{"compound": "In₂CuAu₃Sn₃", "space_group": "P3m1, no. 156", "method": "PET-MAD-S 1.6 (machine-learned potential)", "volume of the unit cell [Å³]": 204.6, "number of formula units Z": 1, "volume per atom [Å³]": 22.74}
{"compound": "KInSe2", "space_group": "C2/c", "method": "GGA-PBEsol", "unit cell volume [Å³]": 2012, "number of formula units Z": 16}
{"compound": "Co₄PtGa₅", "space_group": "P4/m, no. 83", "method": "r²SCAN", "conventional cell volume (10 atoms) [Å³]": 123.6, "volume per atom [Å³]": 12.36}
{"compound": "Ga₃O₄", "space_group": "Fd3̄m, no. 227", "method": "GGA-PBE", "unit cell volume [Å³]": 638.8, "number of formula units Z": 8, "volume per atom [Å³]": 11.41}
{"compound": "LiAg₂Al", "space_group": "Fm3̄m, no. 225", "method": "r²SCAN", "unit cell volume (Z = 4) [Å³]": 248.3}
{"compound": "V4CuAgGa2", "space_group": "Pm", "method": "GGA-PBEsol", "unit cell volume (8 atoms) [Å³]": 109.6, "volume per atom [Å³]": 13.70}
{"compound": "SrYAl4", "space_group": "F-43m", "method": "r²SCAN+SOC", "unit cell volume (Z = 4) [Å³]": 519.2, "volume per atom [Å³]": 21.63}
{"compound": "FeZn", "space_group": "Pm3̄m, no. 221", "method": "optB88-vdW", "volume of the conventional unit cell [Å³]": 24.55, "number of atoms in the cell": 2}
{"compound": "zincblende gallium(III) antimonide", "method": "PBEsol+D3", "volume of the unit cell [Å³]": 229.0, "number of formula units Z": 4, "volume per atom [Å³]": 28.63}
{"compound": "K₃ScH₂F₄", "space_group": "C2/m, no. 12", "method": "r²SCAN+rVV10", "unit cell volume (Z = 2) [Å³]": 345.8, "volume per atom [Å³]": 17.29}
{"compound": "stannite CZGeS", "method": "GGA-PBEsol", "unit cell volume [Å³]": 289.5, "number of formula units Z": 2}
{"compound": "Ca₃Mn₂O₇", "space_group": "Cmc2₁, no. 36", "method": "r²SCAN+U+rVV10", "unit-cell volume (Z = 4) [Å³]": 526.6}
{"compound": "RbTlCl₂F₂", "space_group": "Cmcm, no. 63", "method": "r²SCAN+rVV10", "volume of the unit cell (24 atoms) [Å³]": 604.8}
{"compound": "Fe₂Pt₂CuNi₂", "space_group": "C2/m, no. 12", "method": "PET-OMat-S (machine-learned potential)", "cell volume [Å³]": 172.2, "number of atoms in the cell": 14}
{"compound": "Cd₃HgZn₂Te₆", "space_group": "P3m1, no. 156", "method": "PET-OMat-S (machine-learned potential)", "unit cell volume (Z = 1) [Å³]": 409.8, "volume per atom [Å³]": 34.15}
{"compound": "Sr2CaP2O8", "space_group": "R-3m", "method": "GGA-PBEsol", "cell volume V (hexagonal axes) [Å³]": 479.2, "number of formula units Z": 3}
{"compound": "FrKNaSb", "space_group": "P-3m1", "method": "GGA-PBEsol", "volume of the unit cell [Å³]": 333.5, "number of formula units Z": 2}
{"compound": "FePdSnGeS4", "space_group": "Pc", "method": "r²SCAN+rVV10", "unit cell volume (Z = 4) [Å³]": 569.9}
{"compound": "Sn₃TeSe₅", "space_group": "P3m1, no. 156", "method": "PBE+D3(BJ)", "unit cell volume (9 atoms) [Å³]": 237.2}
{"compound": "Hg2Be2S3Te", "space_group": "P4mm", "method": "GGA-PBEsol", "unit cell volume [Å³]": 156.6, "number of formula units Z": 1, "volume per atom [Å³]": 19.57}
{"compound": "Ba₂Cu₃AuP₈", "space_group": "C2, no. 5", "method": "r²SCAN", "conventional cell volume (28 atoms) [Å³]": 604.7}
{"compound": "ReGaSi", "space_group": "P4/nmm, no. 129", "method": "GGA-PBEsol", "volume of the unit cell [Å³]": 81.17, "number of atoms in the cell": 6}
{"compound": "AuCu₂Pt", "space_group": "F4̄3m, no. 216", "method": "rVV10", "cell volume (Z = 4) [Å³]": 243.9}
{"compound": "RaTe (radium telluride)", "space_group": "Fm3̄m, no. 225", "method": "HSE", "unit-cell volume (8 atoms) [Å³]": 379.5, "volume per atom [Å³]": 47.43}
{"compound": "Ga₃GeSe₂", "space_group": "Immm, no. 71", "method": "PET-OMAD-S (machine-learned potential)", "unit cell volume [Å³]": 235.4, "number of formula units Z": 2}
{"compound": "VTcI₆", "space_group": "Fdd2, no. 43", "method": "r²SCAN+rVV10", "unit cell volume (Z = 8) [Å³]": 2314, "volume per atom [Å³]": 36.15}
{"compound": "PtPdFe₃", "space_group": "I4mm, no. 107", "method": "GGA-PBEsol", "cell volume [Å³]": 128.1, "number of formula units Z": 2}
{"compound": "MoC (molybdenum monocarbide)", "space_group": "I4₁md, no. 109", "method": "r²SCAN", "unit cell volume (8 atoms) [Å³]": 82.72}
{"compound": "RuCo₈", "space_group": "I4/mmm, no. 139", "method": "GGA-PBEsol", "cell volume V [Å³]": 192.8, "number of atoms in the cell": 18, "volume per atom [Å³]": 10.71}
{"compound": "AuZn₂", "space_group": "C2/m, no. 12", "method": "GGA-PBEsol", "volume of the unit cell [Å³]": 180.0, "number of formula units Z": 4}
{"compound": "Cs₂Li₄Te₃", "space_group": "I4/mmm, no. 139", "method": "r²SCAN", "unit cell volume (Z = 2) [Å³]": 561.1}
{"compound": "PbCu₂Br₆", "space_group": "P2₁, no. 4", "method": "r²SCAN+rVV10", "cell volume (18 atoms) [Å³]": 509.8, "volume per atom [Å³]": 28.32}